DFT results

[r2SCAN] Sr₂CmRuO₆ (P2₁/c), Mössbauer signal from 99Ru nuclei: Ru Mössbauer shift δ (w.r.t. Ru metal) = 0.01 mm/s, Ru quadrupole coupling constant = 0.05 mm/s, main component Vzz of the EFG tensor at Ru = 0.65 ×10²¹ V/m², ηQ(Ru) = 0.42
[HSE06] RbCrCl₃ (C2/c): calculated Eg = 3.2 eV
[HSE06] phosphorus pentabromide (PBr₅) (F4̄3m): calculated Eg = 2.7 eV
[r²SCAN with HSE06 band edges] CaSi(BO₃)₂ (R3̄), boron vacancy defect, Δμ at the growth limit of lowest defect ΔHf: midgap formation energy = 3.52 eV
[r²SCAN+rVV10] Y6Bi5Te7 (Pmm2): shear modulus μ = 33 GPa, Young's modulus (Y) = 83 GPa
[r²SCAN+rVV10] K3Ce3PaS8 (R-3m): mean Bader atomic volume of potassium = 21.8 Å3, mean Bader atomic volume of cerium = 20.8 Å3, mean Bader atomic volume of protactinium = 20.3 Å3, mean Bader atomic volume of sulfur = 35.4 Å3
[r²SCAN+rVV10] glassy Al₁₉.₂La₁₂.₄Ta₆O₆₂.₄ (remark: a learned potential made the glass): ρ = 5.36 g/cc
[r2SCAN] zinc oxide (ZnO) (P6₃mc), calculated at 300 K: ω at 50% κph accumulation = 81 cm-1, ω at 90% κph accumulation = 168 cm-1
[r2SCAN] Cr₄GaGeN₂ (P6̄m2): largest spin magnetic moment in an atom-centered sphere = 2.37 μB, total energy of the lowest non-AM ordering minus that of the lowest AM ordering = -87 meV per magnetic atom
[r2SCAN] Na2Ca2OsO6 (C2/m): net spin moment = 0.0 Bohr magnetons per atom
[PET-OMat-S+D3(BJ) (machine-learned potential)] WMo₂S₃Se₃ (P3m1), neutral sulfur-on-molybdenum antisite (next to 3 S and 3 Se), 36-atom supercell, elemental reference states: E_form = 5.2 eV
[anisotropic Eliashberg theory in r²SCAN] Ti₂NbWC₄ (P2/m): r2SCAN superconducting critical temperature from the anisotropic Eliashberg equations = 12.1 K
[r²SCANh] barium digermanate (BaGe₂O₅) (P2₁/c): calculated Eg = 4.4 eV
[r²SCAN and r²SCAN+rVV10] HgAsP (R3m) (remark: signs depend on the cell's orientation): linear electrooptic coefficient r33 (ionic term) = 0.21 pm/V, linear electrooptic coefficient r22 (ionic term) = -0.25 pm/V, linear electrooptic coefficient r51 (ionic term) = 0.26 pm/V, linear electrooptic coefficient r13 (ionic term) = -0.06 pm/V
[r²SCAN+rVV10] ScMgBi₂ (R3m): magnitude of e²qQ/h at the Mg site = 2.87 MHz, maximum magnesium nuclear quadrupole resonance (NQR) frequency = 0.861 MHz
[r2SCAN] magnesium germanide (Mg₂Ge) (P6̄2m) (remark: metallic, and in good metals electrons carry most of the heat): carrier thermal conductivity at 300 K according to the Wiedemann–Franz law = 16 W/m-K, B/G ratio = 1.65, longitudinal wave velocity = 5.60 km/s, vt = 3.24 km/s, Debye-averaged speed of sound = 3.59 km/s, ΘD = 395 K, minimal lattice thermal conductivity (k_min) = 0.92 W/m-K; vs experiment: Mg2Ge (Fm-3m): Debye temperature = 488 K
[r2SCAN] LaYS₂ (R3̄m) (remark: metallic, and in good metals electrons carry most of the heat): carrier thermal conductivity at 300 K according to the Wiedemann–Franz law = 35 W/m-K, B/G ratio = 1.98, longitudinal wave velocity = 5.40 km/s, vt = 2.96 km/s, Debye-averaged speed of sound = 3.30 km/s, ΘD = 345 K, minimal lattice thermal conductivity (k_min) = 0.77 W/m-K
[r²SCAN with HSE06 band edges] yttrium aluminum garnet (YAG), zirconium substituting for yttrium: PL FWHM (300 K, hole capture, initial charge 0) = 0.66 eV
[r2SCAN] V4InAl (P4/mmm): logarithmic volume derivative of the magnetic moment = 7.75, bulk modulus = 95.4 GPa
[r2SCAN] LaPtAg (Cmcm): worst-axis resistivity scaling figure of merit ρ0 × λ = 24.1 ×10⁻¹⁶ Ω m²
[HSE06 with spin–orbit coupling] BiCuSCl₂ (Cmcm): relaxation-time-normalized electrical conductivity of the undoped crystal parallel to the a axis at 600 K = 9.7e-05 ×10¹⁸ per Ω m s, relaxation-time-normalized electrical conductivity of the undoped crystal parallel to the a axis at 900 K = 0.010 ×10¹⁸ per Ω m s, ratio of b-axis electrical conductivity to relaxation time at 600 K without doping = 2e-05 ×10¹⁸ per Ω m s, ratio of b-axis electrical conductivity to relaxation time at 900 K without doping = 0.0019 ×10¹⁸ per Ω m s, undoped electrical conductivity over relaxation time along the c axis at 600 K = 4.5e-05 ×10¹⁸ per Ω m s, undoped electrical conductivity over relaxation time along the c axis at 900 K = 0.0047 ×10¹⁸ per Ω m s
[AM05] Rh₂Cu₃ (R3̄m): average volume per atom = 12 Å³ per atom
[r²SCAN with spin–orbit coupling] Ba₄Nb₂O₉ (P6₃/m), holes (remark: The holes are so heavy that they may hop rather than move in bands, which the calculation assumes): thermoelectric power (TEP) at 900 K with doping of 1e+18 per cubic centimetre = 835 μV/K, thermoelectric power (TEP) at 900 K with doping of 1e+19 per cubic centimetre = 636 μV/K, thermoelectric power (TEP) at 900 K with doping of 1e+20 per cubic centimetre = 438 μV/K, thermoelectric power (TEP) at 900 K with doping of 1e+21 per cubic centimetre = 239 μV/K
[r²SCAN with HSE06 band edges] orthorhombic scandium molybdate, vanadium substituting for scandium (remark: further charges may be stable): no-phonon line energy for hole trapping by the defect in charge state 0 = 2.79 eV, relaxation energy E_rel (hole capture, initial charge 0) = 0.76 eV, avg. phonon energy (h⁺ capture at q = 0) = 99 meV, S (Huang–Rhys, lower bound) for h⁺ capture at q = 0 = 7.7, classical barrier for nonradiative hole capture in charge state 0 = 1.35 eV, PL band maximum ħω_max for radiative capture of a VBM hole in charge state 0 = 2.03 eV
[r²SCAN+U] LiFe(AsO₄)(CO₃) (P1): C–O nearest-neighbor distance = 1.23 angstrom, As–O nearest-neighbor distance = 1.66 angstrom, Fe–O nearest-neighbor distance = 1.86 angstrom, Li–O nearest-neighbor distance = 1.92 angstrom
[r2SCAN] ScHfCo₂ (P4/mmm): mean Bader atomic volume of scandium = 10.4 Å3, mean Bader atomic volume of hafnium = 14.5 Å3, mean Bader atomic volume of cobalt = 18.8 Å3
[r2SCAN] ScZrNiZn (F4̄3m): λ at the reflectance dip = 620 nm, reflectance at the dip = 38 %
[r2SCAN] MnCoSb(1 1 1) surface (Fm3̄m), outermost layer half a layer of Mn, subsurface Co: vacuum work function = 3.7 eV
[r²SCAN+rVV10] Rb₂Nd₂NpS₆ (C2/m): ΔE to next VB (same spin) = 0.00 eV
[r2SCAN] Zn2Sn (Imm2): enthalpy of formation = 0.1 eV/atom
[r²SCAN+rVV10] La₃FeGa₃Ge₂(101̄0) surface (P6̄2m), t_film = 18.5 Å: calculated Eg = 0.0 eV
[r2SCAN] NaLiPb₂Cl₆ (R3): band gap Eg neglecting spin-orbit coupling (r2SCAN) = 4.40 eV